Simulation summary

We ran optB88-vdW on Hf2N2ClBr (Pmm2) and found that its cell volume is 119.6 Å³ and its number of atoms in the cell is 6.

When Cr3Hf4S8 (C2/m) is calculated with r²SCAN, the volume of the unit cell (Z = 2) is 532.5 Å³ and the volume per atom is 17.75 Å³.

We ran r²SCAN+U+rVV10 on Cl2FFe (Immm) and found that its volume of the conventional unit cell (16 atoms) is 333.1 Å³ and its volume per atom is 20.82 Å³.

When Zn3InGaO6 (R3m) is calculated with MACE-MPA-0 (machine-learned potential), the unit-cell volume (hexagonal axes) is 406.9 Å³ and the number of formula units Z is 3.

We ran PBEsol on NaLiMnIBr3 (P1) and found that its conventional cell volume is 226.9 Å³ and its number of formula units Z is 1.

When LiCuSb2S4 (Pm) is calculated with r²SCAN, the unit-cell volume is 171.4 Å³ and the number of formula units Z is 1.

We ran PBE on N3NbZr2 (I4/mmm) and found that its cell volume V is 140.3 Å³, its number of atoms in the cell is 12 and its volume per atom is 11.69 Å³.

When fluorite-type PtSn2 (Fm-3m) is calculated with r²SCAN, the cell volume (12 atoms) is 272.2 Å³.

We ran PBE on Ba2O9SrTi2Zr (Cmmm) and found that its volume of the conventional unit cell (30 atoms) is 405.0 Å³.

When AlCl6La (Fm-3m) is calculated with HSE06, the volume of the unit cell is 1057 Å³ and the number of atoms in the cell is 32.

When CsCa2InCl6 (R3) is calculated with r²SCAN, the unit cell volume (hexagonal axes) is 933.5 Å³, the number of atoms in the cell is 30 and the volume per atom is 31.12 Å³.

When NaRhSSe (R3m) is calculated with PET-OMAD-S (machine-learned potential), the volume of the unit cell (hexagonal axes) is 225.7 Å³ and the number of formula units Z is 3.

When Mn2AlSiAs4 (I-4) is calculated with r²SCAN, the unit-cell volume (16 atoms) is 367.8 Å³ and the volume per atom is 22.99 Å³.

When AuRb5Se3 (P-62m) is calculated with PBE, the volume of the conventional unit cell is 384.8 Å³ and the number of atoms in the cell is 9.

We ran r²SCAN on AgC2K2N2 (I4/mmm) and found that its conventional cell volume is 681.8 Å³ and its number of formula units Z is 4.

We ran r²SCAN on Mo2Zn (P2_1/m) and found that its unit cell volume (6 atoms) is 90.72 Å³.

We ran HSE06 on Mo4Nb2W (R3m) and found that its unit cell volume (hexagonal axes, Z = 3) is 348.0 Å³.

When Ca3OTe2 (C2/c) is calculated with r²SCAN+rVV10, the volume of the unit cell is 1289 Å³ and the number of formula units Z is 8.

We ran PBEsol on GeIrNi3Si (P-6m2) and found that its volume of the unit cell is 72.47 Å³, its number of atoms in the cell is 6 and its volume per atom is 12.08 Å³.

When millerite (NiS) (R3m) is calculated with r²SCAN, the cell volume V (hexagonal axes) is 249.7 Å³ and the number of formula units Z is 9.

When GeO5Se (C2/c) is calculated with r²SCAN, the conventional cell volume (28 atoms) is 338.5 Å³ and the volume per atom is 12.09 Å³.

When germanium-I is calculated with r²SCAN, the cell volume (8 atoms) is 182.6 Å³.

We ran r²SCAN+D4 on BaBiIO2 (I4mm) and found that its unit cell volume is 243.7 Å³, its number of atoms in the cell is 10 and its volume per atom is 24.37 Å³.

We ran HSE06 on cadmium oxide (CdO) (Fm-3m) and found that its unit-cell volume (Z = 4) is 104.2 Å³.